DFT results

- CuPtLa$_{2}$Ge$_{2}$ (space group P-6m2): DFT-PBEsol elastic constant C33 102.2 GPa, elastic constant C44 39.71 GPa, Drude plasma energy (mean over directions) 2.943 eV, Drude plasma energy (in the basal plane) 3.498 eV, Drude plasma energy (along c) 1.235 eV, resistivity times mean free path, ρλ (mean over directions) 20.53 10⁻¹⁶ Ω m²
- BiCuOSe (space group P4/nmm): revPBE elastic constant C33 85.3 GPa, elastic constant C44 18.1 GPa, elastic constant C66 36.3 GPa
- rock-salt cesium hydride: r2SCAN0 elastic constant C33 24.7 GPa, elastic constant C44 4.8 GPa, elastic constant C66 4.8 GPa
- GaSbTeO$_{6}$ (space group P312): DFT-PBEsol elastic constant C33 36.51 GPa, elastic constant C44 12.65 GPa, Poisson's ratio (Hill average) 0.311, longitudinal speed of sound in a polycrystal 4.217 km/s, transverse speed of sound in a polycrystal 2.207 km/s, elastic Debye temperature 298.7 K
- Ba$_{2}$SBr$_{2}$ (space group R-3m), with the lattice vectors of Pb$_{2}$SBr$_{2}$: DFT (LDA) elastic constant C33 93.93 GPa, elastic constant C44 42.28 GPa, Poisson's ratio (Hill average) 0.391
- TiAgRbF$_{6}$ (space group P312): hybrid DFT (HSE06) elastic constant C33 18.80 GPa, elastic constant C44 8.29 GPa, Poisson's ratio (Hill average) 0.334, longitudinal speed of sound in a polycrystal 3.024 km/s, transverse speed of sound in a polycrystal 1.511 km/s, elastic Debye temperature 187.5 K
- InVO4 (space group Cmcm): revPBE elastic constant C33 124 GPa, elastic constant C44 41.0 GPa, elastic constant C66 34.1 GPa
- Fe$_{5}$Ti$_{4}$Zr (space group P4/mmm): DFT-PBEsol elastic constant C33 375.1 GPa, elastic constant C44 66.70 GPa, Poisson's ratio (Hill average) 0.308, longitudinal speed of sound in a polycrystal 6.664 km/s, transverse speed of sound in a polycrystal 3.510 km/s, elastic Debye temperature 497.4 K
- zinc-blende gallium antimonide: optB86b-vdW elastic constant C33 74.8 GPa, elastic constant C44 37.3 GPa, elastic constant C66 37.3 GPa [expt.: C44 = 43.3 GPa (zincblende, single crystal)]
- SnGePb$_{6}$ (space group P3m1): hybrid DFT (HSE06) elastic constant C33 55.84 GPa, elastic constant C44 12.71 GPa, Poisson's ratio (Hill average) 0.318, longitudinal speed of sound in a polycrystal 2.571 km/s, transverse speed of sound in a polycrystal 1.328 km/s, elastic Debye temperature 131.3 K
- TiNiSi4 (space group R-3m): DFT (r2SCAN) elastic constant C33 306.9 GPa, elastic constant C44 105.2 GPa, Poisson's ratio (Hill average) 0.248, longitudinal speed of sound in a polycrystal 7.833 km/s, transverse speed of sound in a polycrystal 4.535 km/s, elastic Debye temperature 613.1 K
- ZrO2 (space group P42/nmc), at 15 GPa: DFT-PBEsol elastic constant C33 455.6 GPa, elastic constant C44 66.98 GPa, Poisson's ratio (Hill average) 0.317, longitudinal speed of sound in a polycrystal 7.939 km/s, transverse speed of sound in a polycrystal 4.109 km/s, elastic Debye temperature 627.9 K [expt.: ZrO2 (phase not stated) at ambient pressure: longitudinal speed of sound = 7020 m/s (ceramic, sample density 5.70 g/cm3), transverse speed of sound = 3660 m/s (ceramic, sample density 5.70 g/cm3); ZrO2 (tetragonal, P42/nmc) at ambient pressure: Poisson's ratio = 0.31 (TZP ceramic)]